{"compound": "Yb2O2Te", "space_group": "No. 164", "system": "at 3 GPa", "method": "DFT-PBEsol", "V/N [Å³ per atom]": 17.0}
{"compound": "LaMgAl", "space_group": "No. 189", "method": "DFT-r2SCAN", "−ε1/ε2 at 633 nm": 0.37, "solar absorptance αs (opaque) [%]": 38, "light transmittance τv of a 10 nm layer [%]": 20, "hyperbolic bandwidth [eV]": 0.00, "average interband ε₂ between 800 and 2500 nm": 42}